Q: What does DFT (PBEsol) give for tetragonal YScCu in P4/nmm, No. 129?
A: The lowest optical phonon at the zone centre (negative if imaginary) is 82.54 cm⁻¹.

Task: estimate the PET-OMAD-S (machine-learned potential) result for orthorhombic TaMo₃CN in Imm2, No. 44.
Answer: lowest optical phonon at the zone centre (negative if imaginary) 130.8 cm⁻¹

Q: What does PET-OMat-S (machine-learned potential) give for D03 Cu₃Al (+0.75% uniaxial strain along [111])?
A: The lowest optical phonon at the zone centre (negative if imaginary) is 149.3 cm⁻¹.

Task: estimate the DFT (r2SCAN) result for orthorhombic YGe₃ in Cmcm, No. 63 (+1% uniaxial strain along [010]).
Answer: lowest optical phonon at the zone centre (negative if imaginary) 60.01 cm⁻¹

Task: estimate the hybrid DFT (HSE06) result for cubic Ca₂LaFeO₆ in Fm3̄m, No. 225 (remark: not the ground state; doubtful: two programs disagree under PBEsol).
Answer: lowest optical phonon at the zone centre (negative if imaginary) -222.7 cm⁻¹

Q: What does DFT (LDA) give for tetragonal CHN (at 6 GPa)?
A: The lowest optical phonon at the zone centre (negative if imaginary) is 352.6 cm⁻¹.

Q: What does SG4 give for cubic V₂MoCu in Fm3̄m, No. 225?
A: The lowest optical phonon at the zone centre (negative if imaginary) is 182.4 cm⁻¹.

Q: What does DFT (PBEsol) give for rhombohedral Ag₃LuBr₆ in R3, No. 146?
A: The lowest optical phonon at the zone centre (negative if imaginary) is 29.44 cm⁻¹, the mean electronic relative permittivity is 5.017, the long-wavelength refractive index (mean over directions) is 2.240 and the birefringence (extraordinary less ordinary index) is 0.005.

Task: estimate the DFT (PBEsol) result for CdZn3Se4 in P-43m.
Answer: lowest optical phonon at the zone centre (negative if imaginary) 51.73 cm⁻¹, mean lattice thermal conductivity at 300 K 8.921 W/(m K) and mean lattice thermal conductivity at 300 K with a single isotope of each element 9.162 W/(m K)

Task: estimate the DFT (PBEsol) result for tetragonal BaCdIn₃ in I4̄m2, No. 119 (-1% uniaxial strain along [100]).
Answer: lowest optical phonon at the zone centre (negative if imaginary) 31.14 cm⁻¹

Task: estimate the DFT (PBEsol) result for tetragonal NbAu₄ in I4/m, No. 87.
Answer: lowest optical phonon at the zone centre (negative if imaginary) 82.38 cm⁻¹

Q: What does hybrid DFT (HSE06) give for tetragonal Ag₂CuZn in P4mm, No. 99?
A: The lowest optical phonon at the zone centre (negative if imaginary) is 96.43 cm⁻¹.

Task: estimate the EAM (force field) result for orthorhombic MoPt₃ in Pmmm, No. 47.
Answer: lowest optical phonon at the zone centre (negative if imaginary) 50.06 cm⁻¹

Q: What does DFT (r2SCAN) give for rhombohedral CaGeIn₄S₈ in R3m, No. 160?
A: The lowest optical phonon at the zone centre (negative if imaginary) is 48.55 cm⁻¹.

Q: What does hybrid DFT (HSE06) give for orthorhombic cesium lead bromide?
A: The lowest optical phonon at the zone centre (negative if imaginary) is 17.04 cm⁻¹.

Task: estimate the MACE-MPA-0 (machine-learned potential) result for tetragonal ZrAu₆Al in P4/mmm, No. 123.
Answer: lowest optical phonon at the zone centre (negative if imaginary) 33.71 cm⁻¹